F2N3Sc4 [C2/m] by r2SCAN meta-GGA => second-order elastic constant C11 260 GPa, second-order elastic constant C12 68.1 GPa, second-order elastic constant C13 78.7 GPa, second-order elastic constant C22 334 GPa, second-order elastic constant C23 58.9 GPa, second-order elastic constant C33 235 GPa
Ga2InRh5Y2 [P4/mbm] by r2SCAN meta-GGA => Im ε_inter at ħω = 3 eV 10, Im ε_inter at ħω = 5 eV 9.0
Y4PdAg3 [P4/mmm] by r2SCAN meta-GGA => distance between the nearest yttrium and palladium atoms 3.05 Å, distance between the nearest yttrium and silver atoms 3.12 Å
CaRh2GaSi [P4/nmm] by r2SCAN meta-GGA => ρλ along the worst axis 23.1 ×10⁻¹⁶ Ω m²